First-principles data

compound, functional, p-type Fermi-level pinning energy relative to the valence band maximum [eV], n-type pinning energy below the conduction band minimum [eV]
cinnabar-type mercury selenide, r2SCAN+rVV10 with HSE06 band edges, -0.04, -0.09